Simulation summary

tetragonal TiCu2Zn3 in P4/mmm / r2SCAN / bare intraband plasma frequency ħω_p: 5.50 eV / smallest principal Drude plasma energy ħω_p: 3.86 eV / ħω of the lowest plasmon: 14.34 eV / localised surface plasmon Q factor (−ε1/ε2) for 633 nm light: 0.42 / solar-weighted absorptance of an optically thick sample: 34 % / visible light transmittance of a 10 nm film: 32 %
hexagonal Ti4InC2Bi in P-6m2 / r2SCAN / bare intraband plasma frequency ħω_p: 3.97 eV / smallest principal Drude plasma energy ħω_p: 1.70 eV / ħω of the lowest plasmon: 15.73 eV / localised surface plasmon Q factor (−ε1/ε2) for 633 nm light: 0.10 / solar-weighted absorptance of an optically thick sample: 44 % / visible light transmittance of a 10 nm film: 28 %
rhombohedral Ca3La5Se8 in R-3m / r2SCAN+rVV10 / bare intraband plasma frequency ħω_p: 3.32 eV / smallest principal Drude plasma energy ħω_p: 3.05 eV / ħω of the lowest plasmon: 11.02 eV / solar-weighted absorptance of an optically thick sample: 56 % / visible light transmittance of a 10 nm film: 76 % / hyperbolic bandwidth: 0.00 eV
tetragonal ScRh4Sn6 in I-42m / r2SCAN / bare intraband plasma frequency ħω_p: 2.91 eV / ħω of the lowest plasmon: 14.44 eV / solar-weighted absorptance of an optically thick sample: 51 % / visible light transmittance of a 10 nm film: 21 % / hyperbolic bandwidth: 0.00 eV / ⟨ε2^inter⟩ (800–2500 nm): 21